GGA-PBEsol predicts that Ga3PtLa [I4mm, No. 107] has an average DOS within approximately ±0.2 eV of the Fermi level of 0.454 states/eV per atom, a polycrystalline shear modulus in the Voigt-Reuss-Hill approximation of 38.30 GPa, a Hill Young's modulus EH of 101.8 GPa, a C11 of 140.5 GPa, a C12 of 65.62 GPa and a C13 of 84.11 GPa. r2SCAN+SOC predicts that Sc2GeTe [P6_3/mmc, No. 194] has an average DOS within approximately ±0.2 eV of the Fermi level of 0.159 states/eV per atom. GGA-PBEsol gives ZnAg2Au [I-4m2, No. 119] (fixed AuCu2Zn cell) an average DOS within approximately ±0.2 eV of the Fermi level of 0.257 states/eV per atom, a ⟨vF⟩ of 12.45 10⁵ m/s, a free-carrier plasma energy averaged over all directions of 9.180 eV, an intraband plasma energy for polarisation parallel to the basal plane of 8.797 eV, an unscreened plasma frequency along c of 9.901 eV and an orientation-averaged ρλ product of 7.695 10⁻¹⁶ Ω m². GGA-PBEsol gives NiPdGe [P4/nmm, No. 129] (+1% strain applied along the [001] axis) an average DOS within approximately ±0.2 eV of the Fermi level of 0.175 states/eV per atom, a free-carrier plasma energy averaged over all directions of 3.272 eV, an intraband plasma energy for polarisation parallel to the basal plane of 3.309 eV, an unscreened plasma frequency along c of 3.199 eV, an orientation-averaged ρλ product of 28.42 10⁻¹⁶ Ω m² and a bulk resistivity × MFP, basal plane of 26.76 10⁻¹⁶ Ω m². r²SCAN gives ZrTi2N3 [I4/mmm] (-2.25% uniaxial strain along [110], other dimensions held) an average DOS within approximately ±0.2 eV of the Fermi level of 0.370 states/eV per atom, an E_strain of 10.24 meV per atom and a σ_uniaxial (tensile > 0) of -14.37 GPa. HSE06 gives TiW2SiC4 [P3m1, No. 156] an average DOS within approximately ±0.2 eV of the Fermi level of 0.359 states/eV per atom. WC predicts that ZnAu5Ag4 [P2/m, No. 10] has an average DOS within approximately ±0.2 eV of the Fermi level of 0.281 states/eV per atom. LDA predicts that GaB4As4Sb [Imm2] (on the lattice of GaB4P4Sb) has an average DOS within approximately ±0.2 eV of the Fermi level of 0.030 states/eV per atom. HISS predicts that a (010) slab of MoW5Ta6 [Immm, No. 71] (13.6 Å thin film) has an average DOS within approximately ±0.2 eV of the Fermi level of 0.634 states/eV per atom. r²SCAN predicts that NiCo2Si2 [R3m, No. 160] has an average DOS within approximately ±0.2 eV of the Fermi level of 0.474 states/eV per atom, a polycrystalline shear modulus in the Voigt-Reuss-Hill approximation of 87.27 GPa, a Hill Young's modulus EH of 231.7 GPa, a C11 of 438.1 GPa, a C12 of 196.2 GPa and a C13 of 117.7 GPa. r2SCAN+rVV10 gives HgPbSe2 [Amm2, No. 38] (at 2 GPa) an average DOS within approximately ±0.2 eV of the Fermi level of 0.251 states/eV per atom and a ⟨vF⟩ of 4.713 10⁵ m/s. HSE06 predicts that a (10-10) slab of AlPt2Ba2 [R-3m, No. 166] (7.5 Å thin film) has an average DOS within approximately ±0.2 eV of the Fermi level of 0.516 states/eV per atom. r2SCAN+D3(BJ)+SOC predicts that IrHfSi5 [P4/mmm, No. 123] (fixed HfIrGa5 cell) has an average DOS within approximately ±0.2 eV of the Fermi level of 0.616 states/eV per atom. OFR2 predicts that Ta2CrCo [P4/mmm] has an average DOS within approximately ±0.2 eV of the Fermi level of 0.788 states/eV per atom and a ⟨vF⟩ of 3.108 10⁵ m/s. GGA-PBEsol gives Mn2Ga2Si [P-3m1] an average DOS within approximately ±0.2 eV of the Fermi level of 0.623 states/eV per atom, a spin polarisation of the electronic states near the Fermi level of 31.09 %, a polycrystalline shear modulus in the Voigt-Reuss-Hill approximation of 63.56 GPa, a Hill Young's modulus EH of 164.8 GPa, a C11 of 228.1 GPa and a C12 of 131.8 GPa. MVS gives a (11-20) slab of GaAg2AuLa4 [R-3m, No. 166] (7.9 Å thin film) an average DOS within approximately ±0.2 eV of the Fermi level of 1.029 states/eV per atom. HSE06 gives WTa4 [R-3m, No. 166] (fixed V4W cell) an average DOS within approximately ±0.2 eV of the Fermi level of 0.634 states/eV per atom. GGA-PBEsol predicts that Cu4RhNb [F-43m, No. 216] (at 3 GPa) has an average DOS within approximately ±0.2 eV of the Fermi level of 0.327 states/eV per atom. HSE06 gives a (110) slab of Al5Co4Ir [P4/mmm, No. 123] (8.1 Å thin film) (remark: doubtful) an average DOS within approximately ±0.2 eV of the Fermi level of 0.324 states/eV per atom. r2SCAN+SOC gives Cu2Ba [P6/mmm, No. 191] an average DOS within approximately ±0.2 eV of the Fermi level of 0.424 states/eV per atom and a ⟨vF⟩ of 5.309 10⁵ m/s. GGA-PBEsol gives GaPt2Hg2 [C2/c, No. 15] an average DOS within approximately ±0.2 eV of the Fermi level of 0.298 states/eV per atom and an energy per atom referenced to the Immm structure of 12.67 meV per atom. GGA-PBEsol predicts that a (001) slab of Ga2La3Ge4 (slab thickness of about 8 Å, indexed in the ordered cell, Ga atoms nearest the surface replaced with In) has an average DOS within approximately ±0.2 eV of the Fermi level of 0.499 states/eV per atom. LDA predicts that Sn4Cr [Im-3m, No. 229] (fixed CrAl4 cell) has an average DOS within approximately ±0.2 eV of the Fermi level of 0.547 states/eV per atom, a spin polarisation of the electronic states near the Fermi level of 24.50 % and a maximum spin magnetic moment on a single atom of 1.464 Bohr magnetons. MS1 gives Sc3As2Se [P-3m1, No. 164] an average DOS within approximately ±0.2 eV of the Fermi level of 0.273 states/eV per atom. AM05 gives MoCr3Al2C2 [P3m1] an average DOS within approximately ±0.2 eV of the Fermi level of 0.750 states/eV per atom. GGA-PBEsol predicts that Mo4W3 [Fmm2, No. 42] has an average DOS within approximately ±0.2 eV of the Fermi level of 0.579 states/eV per atom. vdW-DF2 gives NiGa2O4 [P-3m1] an average DOS within approximately ±0.2 eV of the Fermi level of 0.159 states/eV per atom, a spin polarisation of the electronic states near the Fermi level of 83.39 % and a maximum spin magnetic moment on a single atom of 1.543 Bohr magnetons. WC predicts that the (100) surface of Hf2TiCrN4 [I-4m2] (6.6 Å film) has an average DOS within approximately ±0.2 eV of the Fermi level of 0.338 states/eV per atom and a maximum spin magnetic moment on a single atom of 3.398 Bohr magnetons. rev-vdW-DF2 predicts that TaZnGa2 [P4/mmm] has an average DOS within approximately ±0.2 eV of the Fermi level of 0.500 states/eV per atom and a ⟨vF⟩ of 6.243 10⁵ m/s. HSE06 predicts that Al4NiPdY2 [Amm2, No. 38] has an average DOS within approximately ±0.2 eV of the Fermi level of 0.341 states/eV per atom. HSEsol gives SnNi2PtSc4 [R-3m, No. 166] an average DOS within approximately ±0.2 eV of the Fermi level of 0.493 states/eV per atom. HSE06 predicts that Co2EuGe2 [I4/mmm, No. 139] has an average DOS within approximately ±0.2 eV of the Fermi level of 0.255 states/eV per atom, a spin polarisation of the electronic states near the Fermi level of 17.92 % and a maximum spin magnetic moment on a single atom of 6.930 Bohr magnetons.